Crystal, Symmetry, System, Functional, Remark, Result
CrNiPt₂, I4/mmm, -, DFT (r2SCAN), -, mean Bader charge (Cr) 1.12 e; mean Bader charge (Ni) 0.25 e; mean Bader charge (Pt) -0.69 e
CaFe₂Si₂, I4/mmm, -1% uniaxial strain parallel to [100], PBEsol+SOC, -, net moment 0.57 μB/atom
CdZnI₄, I-4, -, r2SCANh, -, computed least direct gap 3.78 eV; density 4.52 g/cm³; energy above competing phases 2 meV/atom
quadruple perovskite SmCu3Mn4O12, Im-3, -, r2SCAN+U, -, plasma frequency 2.04 eV; rms Fermi velocity 3.38 ×10⁵ m/s; resistivity times mean free path 42.3 ×10⁻¹⁶ Ω m²; spin polarisation of current 100 %
C₁₈H₁₀FeN₆Ni, Pnnm, -, r2SCAN+rVV10, -, energy above hull 340 meV/atom; cohesive energy 5.39 eV/atom; density 1.77 g/cm³
YAlSe₃, Ama2, -, r2SCAN+rVV10 and r2SCAN, -, strongest Raman line 74 cm-1; strongest Raman line percent of area 38; strongest Raman line efficiency 980 ×10⁻⁹ per cm per sr; total Raman efficiency 2600 ×10⁻⁹ per cm per sr; mean electronic permittivity 5.23
Mo2PtCo5, Amm2, -, mBEEF, -, net moment 0.56 μB/atom
YRh₄O₈, R-3m, -, DFT (r2SCAN), -, states at the Fermi level 0.083 per eV per atom
Sc₂Ni₂In, P4/mbm, -, DFT (r2SCAN), -, shear modulus 46 GPa; Young's modulus 121 GPa
FePb₂, I4/mcm, (101) surface plane, DFT (r2SCAN), -, surface energy 0.46 J/m2
Ba₂CuAu₃Ge₄, P-4m2, -, DFT (r2SCAN), -, permittivity at 633 nm (ε1) -4.1; permittivity at 633 nm (ε2) 13
VMo₃, Fm-3m, -, DFT (r2SCAN), -, vibrational free energy (50 K) 40 meV/atom; vibrational free energy (100 K) 38 meV/atom; vibrational free energy (200 K) 25 meV/atom; vibrational free energy (298 K) 3 meV/atom; vibrational free energy (600 K) -108 meV/atom; vibrational free energy (1000 K) -314 meV/atom
Cu₆GeAs, Fm-3m, -, r2SCAN with the coupling to phonons, -, Sommerfeld coefficient γ in r2SCAN 7.88 mJ/(mol K²)
Ca5CuO6, C2/m, -, r2SCAN+U, -, volume 13.1 Å³/atom
Sc₃PtGaAl₂SnGe, Ima2, -, DFT-PBEsol, -, volume 18.1 Å³/atom
MgGe2P2Cl2, R-3m, temperature: 300, r2SCAN+rVV10, -, lattice thermal conductivity along c at 300 K by the Boltzmann equation in r2SCAN 0.89 W/(m K)
Sr₃SiO, Imma, -, r2SCAN+rVV10 and r2SCAN, -, electron Frohlich coupling 0.398; electron polaron binding 13 meV; electron polaron mass 0.15 m_e; hole Frohlich coupling 0.398; hole polaron binding 13 meV; hole polaron mass 0.15 m_e
BiAlBr6, P-1, electrons, HSE06+SOC, -, Seebeck coefficient at 300 K (doping 1e+18 per cm³) -596 μV/K; Seebeck coefficient at 300 K (doping 1e+19 per cm³) -399 μV/K; Seebeck coefficient at 300 K (doping 1e+20 per cm³) -209 μV/K; Seebeck coefficient at 300 K (doping 1e+21 per cm³) -41 μV/K
ScCoSi, Pnma, -, DFT (r2SCAN), -, shear modulus 89 GPa; Young's modulus 217 GPa
SrPd₂GaP, I4mm, -, PET-OMAD-S (machine-learned potential), -, shear modulus (Hill average) 34.92 GPa; Young's modulus (Hill average) 92.25 GPa; elastic constant C11 136.5 GPa; elastic constant C12 40.71 GPa; elastic constant C13 74.79 GPa; elastic constant C33 123.2 GPa
Ca2PdCl8, C2/m, -, r2SCAN+rVV10 shifted to the HSE06 gap, -, computed onset above band gap 0.18 eV; onset of direct absorption at 10 per μm 2.44 eV; direct absorption at 589 nm 0.00 per μm; efficiency of an ideal solar cell 0.5 μm thick by direct absorption 16.3 %
Ba₃Rh₂F₁₂, Pn-3m, element: F, "an NMR calculation (GIPAW in r2SCAN-L, calibrated on measured shifts)", -, mean shift of ¹⁹F -362 ppm
Zr₄GaC₃, P6₃/mmc, "(10-12) surface plane, outermost layer half a plane of Zr, subsurface C, Ga, half a plane of Zr, ZrC, half a plane of Zr, Zr, 2 C, C, Ga, Zr, half a plane of Zr and ZrC", DFT (r2SCAN), -, outer atoms move out from slab middle (Zr) -0.27 Å
YMg₃, Pm-3m, -, DFT (r2SCAN), -, nearest neighbours (Y–Mg) 3.30 Å
Ta5W6Mo, Immm, -, DFT (r2SCAN), -, reflectance (450 nm) 51 %; reflectance (550 nm) 51 %; reflectance (633 nm) 57 %; reflectance (650 nm) 59 %
BeTe (beryllium telluride), P4₂/mnm, pressurized to 1 GPa, GFN1-xTB (tight binding), -, volume 22.3 Å³/atom
RhPdCuAl, F-43m, -, DFT (r2SCAN), -, lattice constant a 5.956 Å
Rb3Ta(O2)4, I-42m, -, DFT (r2SCAN), -, highest phonon frequency 901 cm-1; mean phonon frequency 308 cm-1; Debye temperature of the mean phonon frequency 590 K; widest phonon gap 299 cm-1; zero point energy 57.2 meV/atom; isochoric specific heat at 298 K 0.423 J/(g K)
TaNi₂Al₃, P4/mmm, -, DFT (LDA), doubtful: it includes the strain energy of another functional's geometry, energy of formation -0.56 eV/atom
In₂AgSb, P4/mmm, -, DFT (r2SCAN), -, computed band gap 0.00 eV
CeHf₃O₈, P1, 600 K, DFT (r2SCAN), -, frequency below which heat is carried (50%) 63 cm-1; frequency below which heat is carried (90%) 329 cm-1
YScTe2Se2, P21/c, temperature: 300, Boltzmann equation in r2SCAN, -, "mean width of the phonons, as a share of their frequency, at 300 K by the Boltzmann equation in r2SCAN 6.50 %; share of the lattice thermal conductivity that is tunnelling between modes at 300 K by the Boltzmann equation in r2SCAN 32.32 %"